r2SCAN+SOC run on SbOF3 (P-1), electrons finished: Seebeck coefficient at 300 K (doping 1e+18 per cm³) = -451 μV/K, Seebeck coefficient at 300 K (doping 1e+19 per cm³) = -257 μV/K, Seebeck coefficient at 300 K (doping 1e+20 per cm³) = -95 μV/K, Seebeck coefficient at 300 K (doping 1e+21 per cm³) = -24 μV/K
r2SCAN+SOC run on Cs4Mg3H10 (Cmce), holes finished: Seebeck coefficient at 300 K (doping 1e+18 per cm³) = 652 μV/K, Seebeck coefficient at 300 K (doping 1e+19 per cm³) = 454 μV/K, Seebeck coefficient at 300 K (doping 1e+20 per cm³) = 260 μV/K, Seebeck coefficient at 300 K (doping 1e+21 per cm³) = 99 μV/K
HSE06+SOC run on Ti(PO4)F (C2/c), electrons finished: Seebeck coefficient at 300 K (doping 1e+18 per cm³) = -674 μV/K, Seebeck coefficient at 300 K (doping 1e+19 per cm³) = -476 μV/K, Seebeck coefficient at 300 K (doping 1e+20 per cm³) = -283 μV/K, Seebeck coefficient at 300 K (doping 1e+21 per cm³) = -117 μV/K
r2SCAN+SOC run on MgTa2N4 (Cmcm), electrons (remark: The undoped crystal's own electrons and holes change the coefficient by 10 μV/K or more up to 10¹⁸ per cm³ at 900 K, and the second set's often at heavier doping and lower temperature too. Those values hang on the gap, and on giving electrons and holes the same relaxation time. r2SCAN usually makes a gap too narrow. HSE06 gives these bands a gap of 1.29 eV) finished: Seebeck coefficient at 300 K (doping 1e+18 per cm³) = -488 μV/K, Seebeck coefficient at 300 K (doping 1e+19 per cm³) = -291 μV/K, Seebeck coefficient at 300 K (doping 1e+20 per cm³) = -114 μV/K, Seebeck coefficient at 300 K (doping 1e+21 per cm³) = -33 μV/K
HSE06+SOC run on norsethite BaMg(CO3)2 (R-3m), electrons finished: Seebeck coefficient at 300 K (doping 1e+18 per cm³) = -492 μV/K, Seebeck coefficient at 300 K (doping 1e+19 per cm³) = -298 μV/K, Seebeck coefficient at 300 K (doping 1e+20 per cm³) = -137 μV/K, Seebeck coefficient at 300 K (doping 1e+21 per cm³) = -43 μV/K
HSE06+SOC run on MgSb2Te4 (R-3m), electrons finished: Seebeck coefficient at 300 K (doping 1e+18 per cm³) = -295 μV/K, Seebeck coefficient at 300 K (doping 1e+19 per cm³) = -136 μV/K, Seebeck coefficient at 300 K (doping 1e+20 per cm³) = -91 μV/K, Seebeck coefficient at 300 K (doping 1e+21 per cm³) = -57 μV/K
r2SCAN+SOC run on Bi3InO6 (R-3), holes finished: Seebeck coefficient at 300 K (doping 1e+18 per cm³) = 741 μV/K, Seebeck coefficient at 300 K (doping 1e+19 per cm³) = 542 μV/K, Seebeck coefficient at 300 K (doping 1e+20 per cm³) = 344 μV/K, Seebeck coefficient at 300 K (doping 1e+21 per cm³) = 146 μV/K
r2SCAN+SOC run on Sr2TeS (R-3m), electrons finished: Seebeck coefficient at 300 K (doping 1e+18 per cm³) = -491 μV/K, Seebeck coefficient at 300 K (doping 1e+19 per cm³) = -296 μV/K, Seebeck coefficient at 300 K (doping 1e+20 per cm³) = -122 μV/K, Seebeck coefficient at 300 K (doping 1e+21 per cm³) = -31 μV/K
r2SCAN+SOC run on olivine LiMgAsO4, holes finished: Seebeck coefficient at 300 K (doping 1e+18 per cm³) = 649 μV/K, Seebeck coefficient at 300 K (doping 1e+19 per cm³) = 451 μV/K, Seebeck coefficient at 300 K (doping 1e+20 per cm³) = 259 μV/K, Seebeck coefficient at 300 K (doping 1e+21 per cm³) = 106 μV/K
HSE06+SOC run on BaYCuTeSe2 (Cmcm), holes finished: Seebeck coefficient at 300 K (doping 1e+18 per cm³) = 413 μV/K, Seebeck coefficient at 300 K (doping 1e+19 per cm³) = 224 μV/K, Seebeck coefficient at 300 K (doping 1e+20 per cm³) = 85 μV/K, Seebeck coefficient at 300 K (doping 1e+21 per cm³) = 26 μV/K
r2SCAN+SOC run on CaAu2GeSe4 (I222), holes (remark: The undoped crystal's own electrons and holes change the coefficient by 10 μV/K or more up to 10¹⁸ per cm³ at 900 K, and the second set's often at heavier doping and lower temperature too. Those values hang on the gap, and on giving electrons and holes the same relaxation time. r2SCAN usually makes a gap too narrow. HSE06 gives these bands a gap of 1.52 eV) finished: Seebeck coefficient at 300 K (doping 1e+18 per cm³) = 456 μV/K, Seebeck coefficient at 300 K (doping 1e+19 per cm³) = 261 μV/K, Seebeck coefficient at 300 K (doping 1e+20 per cm³) = 94 μV/K, Seebeck coefficient at 300 K (doping 1e+21 per cm³) = 20 μV/K
HSE06+SOC run on Sr2CuInO3S (P4/nmm), electrons finished: Seebeck coefficient at 300 K (doping 1e+18 per cm³) = -327 μV/K, Seebeck coefficient at 300 K (doping 1e+19 per cm³) = -147 μV/K, Seebeck coefficient at 300 K (doping 1e+20 per cm³) = -39 μV/K
r2SCAN+SOC run on LiGaW2O8 (P2/c), holes (remark: The holes are so heavy that they may hop rather than move in bands, which the calculation assumes) finished: Seebeck coefficient at 300 K (doping 1e+18 per cm³) = 783 μV/K, Seebeck coefficient at 300 K (doping 1e+19 per cm³) = 584 μV/K, Seebeck coefficient at 300 K (doping 1e+20 per cm³) = 387 μV/K, Seebeck coefficient at 300 K (doping 1e+21 per cm³) = 199 μV/K
r2SCAN+SOC run on monoclinic MgB12C2, electrons finished: Seebeck coefficient at 300 K (doping 1e+18 per cm³) = -394 μV/K, Seebeck coefficient at 300 K (doping 1e+19 per cm³) = -206 μV/K, Seebeck coefficient at 300 K (doping 1e+20 per cm³) = -101 μV/K, Seebeck coefficient at 300 K (doping 1e+21 per cm³) = -44 μV/K
r2SCAN+SOC run on C16H12Ag2N8 (P-1), holes finished: Seebeck coefficient at 300 K (doping 1e+18 per cm³) = 606 μV/K, Seebeck coefficient at 300 K (doping 1e+19 per cm³) = 409 μV/K, Seebeck coefficient at 300 K (doping 1e+20 per cm³) = 220 μV/K, Seebeck coefficient at 300 K (doping 1e+21 per cm³) = 71 μV/K
HSE06+SOC run on M-YTaO4 (C2/c), holes finished: Seebeck coefficient at 300 K (doping 1e+18 per cm³) = 618 μV/K, Seebeck coefficient at 300 K (doping 1e+19 per cm³) = 420 μV/K, Seebeck coefficient at 300 K (doping 1e+20 per cm³) = 230 μV/K, Seebeck coefficient at 300 K (doping 1e+21 per cm³) = 89 μV/K
HSE06+SOC run on ZnGa4As4S (R3m), electrons finished: Seebeck coefficient at 300 K (doping 1e+18 per cm³) = -190 μV/K, Seebeck coefficient at 300 K (doping 1e+19 per cm³) = -63 μV/K, Seebeck coefficient at 300 K (doping 1e+20 per cm³) = -53 μV/K
r2SCAN+SOC run on AgBiSeS (P63mc), electrons (remark: The undoped crystal's own electrons and holes change the coefficient by 10 μV/K or more up to 10¹⁸ per cm³ at 600 K and up to 10¹⁹ at 900 K, and the second set's often at heavier doping and lower temperature too. Those values hang on the gap, and on giving electrons and holes the same relaxation time. r2SCAN usually makes a gap too narrow. HSE06 gives these bands a gap of 0.85 eV) finished: Seebeck coefficient at 300 K (doping 1e+18 per cm³) = -346 μV/K, Seebeck coefficient at 300 K (doping 1e+19 per cm³) = -166 μV/K, Seebeck coefficient at 300 K (doping 1e+20 per cm³) = -61 μV/K
HSE06+SOC run on Ag4Bi3InS8 (R-3m), electrons finished: Seebeck coefficient at 300 K (doping 1e+18 per cm³) = -40 μV/K, Seebeck coefficient at 300 K (doping 1e+19 per cm³) = -116 μV/K, Seebeck coefficient at 300 K (doping 1e+20 per cm³) = -31 μV/K
HSE06+SOC run on YSeF (P21/m), electrons finished: Seebeck coefficient at 300 K (doping 1e+18 per cm³) = -576 μV/K, Seebeck coefficient at 300 K (doping 1e+19 per cm³) = -379 μV/K, Seebeck coefficient at 300 K (doping 1e+20 per cm³) = -192 μV/K, Seebeck coefficient at 300 K (doping 1e+21 per cm³) = -51 μV/K
r2SCAN+SOC run on β-RuP4 (P-1), electrons (remark: The undoped crystal's own electrons and holes change the coefficient by 10 μV/K or more up to 10¹⁸ per cm³ at 900 K, and the second set's often at heavier doping and lower temperature too. Those values hang on the gap, and on giving electrons and holes the same relaxation time. r2SCAN usually makes a gap too narrow. HSE06 gives these bands a gap of 1.92 eV) finished: Seebeck coefficient at 300 K (doping 1e+18 per cm³) = -485 μV/K, Seebeck coefficient at 300 K (doping 1e+19 per cm³) = -293 μV/K, Seebeck coefficient at 300 K (doping 1e+20 per cm³) = -144 μV/K, Seebeck coefficient at 300 K (doping 1e+21 per cm³) = -66 μV/K
HSE06+SOC run on GaVO4 (I-4), electrons finished: Seebeck coefficient at 300 K (doping 1e+18 per cm³) = -579 μV/K, Seebeck coefficient at 300 K (doping 1e+19 per cm³) = -382 μV/K, Seebeck coefficient at 300 K (doping 1e+20 per cm³) = -194 μV/K, Seebeck coefficient at 300 K (doping 1e+21 per cm³) = -60 μV/K
r2SCAN+SOC run on NaCuTe (P4/nmm), holes finished: Seebeck coefficient at 300 K (doping 1e+18 per cm³) = 412 μV/K, Seebeck coefficient at 300 K (doping 1e+19 per cm³) = 229 μV/K, Seebeck coefficient at 300 K (doping 1e+20 per cm³) = 114 μV/K, Seebeck coefficient at 300 K (doping 1e+21 per cm³) = 48 μV/K
HSE06+SOC run on Pd3S (Cmcm), electrons finished: Seebeck coefficient at 300 K (doping 1e+18 per cm³) = 3 μV/K, Seebeck coefficient at 300 K (doping 1e+19 per cm³) = 3 μV/K, Seebeck coefficient at 300 K (doping 1e+20 per cm³) = 1 μV/K, Seebeck coefficient at 300 K (doping 1e+21 per cm³) = -12 μV/K
r2SCAN+SOC run on TiRuSi (Pnma), electrons (remark: The undoped crystal's own electrons and holes change the coefficient by 10 μV/K or more up to 10²¹ per cm³ at 300 K, up to 10²¹ at 600 K and up to 10²¹ at 900 K, and the second set's often at heavier doping and lower temperature too. Those values hang on the overlap, and on giving electrons and holes the same relaxation time. HSE06 gives these bands no gap) finished: Seebeck coefficient at 300 K (doping 1e+18 per cm³) = -24 μV/K, Seebeck coefficient at 300 K (doping 1e+19 per cm³) = -25 μV/K, Seebeck coefficient at 300 K (doping 1e+20 per cm³) = -26 μV/K, Seebeck coefficient at 300 K (doping 1e+21 per cm³) = -36 μV/K
r2SCAN+SOC run on chalcopyrite CdGeP2 (I-42d), electrons finished: Seebeck coefficient at 300 K (doping 1e+18 per cm³) = -214 μV/K, Seebeck coefficient at 300 K (doping 1e+19 per cm³) = -81 μV/K, Seebeck coefficient at 300 K (doping 1e+20 per cm³) = -99 μV/K, Seebeck coefficient at 300 K (doping 1e+21 per cm³) = -52 μV/K
DFT-HSE06 run on Nd2O2Te (I4/mmm), electrons finished: Seebeck coefficient at 300 K (doping 1e+18 per cm³) = -705 μV/K, Seebeck coefficient at 300 K (doping 1e+19 per cm³) = -507 μV/K, Seebeck coefficient at 300 K (doping 1e+20 per cm³) = -307 μV/K, Seebeck coefficient at 300 K (doping 1e+21 per cm³) = -99 μV/K
r2SCAN+SOC run on AgRhSe2 (R-3m), holes (remark: The undoped crystal's own electrons and holes change the coefficient by 10 μV/K or more up to 10¹⁸ per cm³ at 300 K, up to 10²⁰ at 600 K and up to 10²⁰ at 900 K, and the second set's often at heavier doping and lower temperature too. Those values, of which some even have their sign reversed, hang on the gap, and on giving electrons and holes the same relaxation time. r2SCAN usually makes a gap too narrow. HSE06 gives these bands a gap of 0.70 eV) finished: Seebeck coefficient at 300 K (doping 1e+18 per cm³) = 523 μV/K, Seebeck coefficient at 300 K (doping 1e+19 per cm³) = 421 μV/K, Seebeck coefficient at 300 K (doping 1e+20 per cm³) = 229 μV/K, Seebeck coefficient at 300 K (doping 1e+21 per cm³) = 70 μV/K
HSE06+SOC run on CaZn2F6 (P-31m), electrons finished: Seebeck coefficient at 300 K (doping 1e+18 per cm³) = -414 μV/K, Seebeck coefficient at 300 K (doping 1e+19 per cm³) = -222 μV/K, Seebeck coefficient at 300 K (doping 1e+20 per cm³) = -73 μV/K
HSE06+SOC run on YInS3 (P21/m), holes finished: Seebeck coefficient at 300 K (doping 1e+18 per cm³) = 589 μV/K, Seebeck coefficient at 300 K (doping 1e+19 per cm³) = 392 μV/K, Seebeck coefficient at 300 K (doping 1e+20 per cm³) = 205 μV/K, Seebeck coefficient at 300 K (doping 1e+21 per cm³) = 59 μV/K
HSE06+SOC run on ZnSn2F6 (P21/c), holes finished: Seebeck coefficient at 300 K (doping 1e+18 per cm³) = 692 μV/K, Seebeck coefficient at 300 K (doping 1e+19 per cm³) = 494 μV/K, Seebeck coefficient at 300 K (doping 1e+20 per cm³) = 299 μV/K, Seebeck coefficient at 300 K (doping 1e+21 per cm³) = 126 μV/K
r2SCAN+SOC run on Mg2Nb2O7 (P-1), holes finished: Seebeck coefficient at 300 K (doping 1e+18 per cm³) = 682 μV/K, Seebeck coefficient at 300 K (doping 1e+19 per cm³) = 484 μV/K, Seebeck coefficient at 300 K (doping 1e+20 per cm³) = 290 μV/K, Seebeck coefficient at 300 K (doping 1e+21 per cm³) = 130 μV/K